r2SCAN with HSE06 band edges gives a Sm-site vacancy in PtSm2BaO5 in #127 (in the growth limit that most favours this defect) (remark: further charges may be stable) a formation energy with Fermi level in mid gap of -0.55 eV. r2SCAN+rVV10 with HSE06 band edges predicts that In on the Cd site in AlCdSbTe in #160 (in the growth limit that most favours this defect) (remark: further charges may be stable) has a formation energy with Fermi level in mid gap of 0.30 eV. r2SCAN with HSE06 band edges gives F on the O site in BeZn2O3 in #44 (Wyckoff site 2b, x = 0, y = 0.5, z = 0.3, growth conditions minimizing the defect formation energy) a formation energy with Fermi level in mid gap of -0.56 eV. r2SCAN with HSE06 band edges gives a S-on-Si antisite defect in Y4Si2O7S3 in #141 (in the growth limit that most favours this defect) (remark: further charges may be stable) a formation energy with Fermi level in mid gap of 3.88 eV. r2SCAN with HSE06 band edges gives Co on the Sc site in 2H-copper scandium oxide (in the growth limit that most favours this defect) a formation energy with Fermi level in mid gap of 0.22 eV. r2SCAN with HSE06 band edges predicts that F on the Se site in HgCu2SiSe2S2 in #42 (in the growth limit that most favours this defect) (remark: further charges may be stable) has a formation energy with Fermi level in mid gap of 1.05 eV. r2SCAN with HSE06 band edges predicts that Li on the Zn site in clinopyroxene ZnCaGe2O6 in #15 (in the growth limit that most favours this defect) (remark: further charges may be stable) has a formation energy with Fermi level in mid gap of 0.96 eV. r2SCAN+rVV10 with HSE06 band edges gives La vacancy in SrLaAgSe2S in Cmcm (in the growth that favours it most) (remark: further charges may be stable) a formation energy with Fermi level in mid gap of 1.91 eV. r2SCAN with HSE06 band edges gives Mg on the Cu site in Cu3Ag3P2S8 in #1 (Wyckoff position 1a at (0.49, 0.84, 0.25), chemical potentials most favourable to the defect) (remark: further charges may be stable) a formation energy with Fermi level in mid gap of 1.11 eV. r2SCAN with HSE06 band edges gives S on As's site in RhSbAs in P21/c (in the growth that favours it most) (remark: further charges may be stable) a formation energy with Fermi level in mid gap of 0.33 eV. r2SCAN+rVV10 with HSE06 band edges predicts that a S-site vacancy in NbAgRb2S4 in #70 (in the growth limit that most favours this defect) (remark: further charges may be stable) has a formation energy with Fermi level in mid gap of 2.71 eV. r2SCAN with HSE06 band edges predicts that an O-site vacancy in Ag2BaO2 in #141 (in equilibrium with the host's decomposition products) has a formation energy with Fermi level in mid gap of 2.31 eV. r2SCAN+rVV10 with HSE06 band edges gives N on the S site in P-copper(I) tetrathiomolybdate (in the growth limit that most favours this defect) a formation energy with Fermi level in mid gap of 2.82 eV. r2SCAN+rVV10 with HSE06 band edges gives Li on the Mg site in ordered Mg0.5Cd0.5Se in #160 (in the growth limit that most favours this defect) (remark: further charges may be stable) a formation energy with Fermi level in mid gap of 0.30 eV. r2SCAN with HSE06 band edges gives La on the Sr site in WSrBa2O6 in #12 (in the growth limit that most favours this defect) (remark: further charges may be stable) a formation energy with Fermi level in mid gap of -1.55 eV. r2SCAN with HSE06 band edges predicts that N on the O site in LaCOB in #8 (Wyckoff site 4b, x = 0.32, y = 0.27, z = 0.95, growth conditions minimizing the defect formation energy) has a formation energy with Fermi level in mid gap of 1.65 eV. r2SCAN with HSE06 band edges gives Zr on Lu's site in LuBiO3 in C2/c (site 4c at 0.25 0.25 0, in the growth that favours it most) a formation energy with Fermi level in mid gap of -0.19 eV. r2SCAN with HSE06 band edges predicts that interstitial H in RuP3 in P-1 (in the growth that favours it most) has a formation energy with Fermi level in mid gap of 1.44 eV. r2SCAN with HSE06 band edges predicts that interstitial H in In2AlN3 in Cmc21 (in the growth that favours it most) has a formation energy with Fermi level in mid gap of 0.66 eV. r2SCAN with HSE06 band edges predicts that Pr on the Zr site in o-zirconium(IV) nitride (4c site at fractional coordinates (0.23, 0.25, 0.85), chemical potentials from the compound's predicted decomposition products) has a formation energy with Fermi level in mid gap of 2.00 eV. r2SCAN with HSE06 band edges predicts that Li on the Hg site in HgCuAgSiSe4 in #82 (in the growth limit that most favours this defect) has a formation energy with Fermi level in mid gap of 0.29 eV. r2SCAN+rVV10 with HSE06 band edges predicts that Te vacancy in Sb2TeSe2 in R3m (in the growth that favours it most) (remark: further charges may be stable) has a formation energy with Fermi level in mid gap of 1.25 eV. r2SCAN with HSE06 band edges gives vanadium on the Cu site in CuAu-type copper indium sulfide (in the growth limit that most favours this defect) (remark: further charges may be stable) a formation energy with Fermi level in mid gap of 1.09 eV. r2SCAN with HSE06 band edges predicts that Sn on In's site in InGa7As8 in F-43m (in the growth that favours it most) (remark: further charges may be stable) has a formation energy with Fermi level in mid gap of -0.14 eV. r2SCAN with HSE06 band edges gives Te on the Bi site in Bi4Ni4Hf3 in #121 (Wyckoff position 4c at (0, 0.5, 0), growth conditions giving the defect its lowest formation energy) (remark: further charges may be stable) a formation energy with Fermi level in mid gap of 0.26 eV. r2SCAN+rVV10 with HSE06 band edges gives Al on Se's site in MgAl2Se4 in R-3m (site 6c at 0 0 0.12, in the growth that favours it most) (remark: further charges may be stable) a formation energy with Fermi level in mid gap of 2.68 eV. r2SCAN with HSE06 band edges predicts that Mg on the Sc site in cesium scandium molybdate in #164 (in the growth limit that most favours this defect) (remark: further charges may be stable) has a formation energy with Fermi level in mid gap of 0.62 eV. r2SCAN with HSE06 band edges gives an As-site vacancy in BeAs2 in #15 (site 4e, (x, y, z) = (0, 0.07, 0.25), μ limit with the lowest defect E_form) (remark: further charges may be stable) a formation energy with Fermi level in mid gap of 2.58 eV. r2SCAN+rVV10 with HSE06 band edges predicts that N on the Te site in rhombohedral bismuth(III) telluride (Wyckoff position 6c at (0, 0, 0.21), growth conditions giving the defect its lowest formation energy) has a formation energy with Fermi level in mid gap of 3.07 eV. r2SCAN with HSE06 band edges predicts that a S self-interstitial in ordered AgTe0.5S1.5 in #9 (in the growth limit that most favours this defect) has a formation energy with Fermi level in mid gap of 1.15 eV. r2SCAN+rVV10 with HSE06 band edges predicts that Pb on the Bi site in CuBiS2 in #62 (in the growth limit that most favours this defect) has a formation energy with Fermi level in mid gap of 0.31 eV. r2SCAN+rVV10 with HSE06 band edges gives a La-site vacancy in AuLaBaTeSe2 in #63 (in the growth limit that most favours this defect) (remark: further charges may be stable) a formation energy with Fermi level in mid gap of 1.17 eV.